Task: estimate the DFT-PBE result for ScAlGaN3 (space group P3m1) (remark: doubtful: it includes the strain energy of another functional's geometry).
Answer: E_form -0.99 eV atom⁻¹

Task: estimate the DFT-r2SCAN result for SrBe(CN2)2 (space group Pbcn).
Answer: density ρ 2.81 g/cm³, decomposition energy ΔEd (compound minus competing phases) 33 meV/atom and atomization energy per atom 5.76 eV atom⁻¹

Task: estimate the DFT-HSE06 result for HgCl2 (space group Pnma).
Answer: calculated smallest direct band-gap energy Eg,dir 4.17 eV
Experimentally, HgCl2 (Pnma) has a band gap of 4.4 eV.

Task: estimate the DFT-HSE06 result for ThCdSbN (space group P4/nmm).
Answer: E_form -1.07 eV atom⁻¹

Q: What does r2SCAN+rVV10 give for CaAc2Te3 (space group Immm)?
A: The minimum ħω_p over polarizations is 3.07 eV, the fraction of incident solar radiation absorbed by a flat surface is 57 %, the Q_LSP (−ε′/ε″) at 633 nm is 0.00, the reflectance at 633 nm is 8 %, the luminous transmittance in daylight (200 nm film) is 13 % and the difference in %R between polarizations (λ = 633 nm) is 8 points.

Q: What does DFT-r2SCAN give for GdRhC6 (space group P6/mmm)?
A: The density ρ is 5.91 g/cm³, the decomposition energy ΔEd (compound minus competing phases) is 27 meV/atom, the atomization energy per atom is 7.07 eV atom⁻¹ and the density of states at the Fermi energy is 0.19 per eV per atom.

Q: What does optB86b-vdW give for Zr2PCl2 (space group R-3m)?
A: The volume is 21.3 Å³ per atom.

Q: What does DFT-r2SCAN give for KLi6TaO6 (space group R-3m)?
A: The electronic part of the relative permittivity (εel) is 3.19, the frequency of the lowest-lying optical mode is 103 cm^-1, the highest zone-centre vibrational frequency including the LO shift is 744 cm^-1, the maximum principal refractive index n_max is 1.80 and the maximum principal value of the tantalum Born effective charge tensor is 5.77 e.

Q: What does DFT-r2SCAN give for FeAs2 (space group Pnnm) (uniaxially strained by +1.5% along [100])?
A: The calculated bandgap is 0.46 eV.
In experiments on unstrained FeAs2 (marcasite, Pnnm), the band gap is 0.2 eV.

Q: What does DFT (LDA) give for rock-salt ScN (space group Fm-3m)?
A: The DOS near EF (about ±0.4 eV) is 0.043 states/eV per atom, the GH is 175.7 GPa, the Young's modulus (Voigt–Reuss–Hill average) is 419.7 GPa, the second-order elastic constant C11 is 466.4 GPa, the second-order elastic constant C12 is 110.2 GPa and the second-order elastic constant C44 is 174.0 GPa.

Q: What does DFT-HSE06 give for Sr3CaF8 (space group Pm-3m)?
A: The calculated bandgap is 8.97 eV.

Q: What does PBE0@PBE give for tetragonal SrC2 (space group I4/mmm) (uniaxially strained by +1% along [110])?
A: The calculated minimum vertical band gap is 4.510 eV.